Sc3Ta2NbC6 in C2/m by DFT-r2SCAN => shortest interatomic distance 2.221 angstrom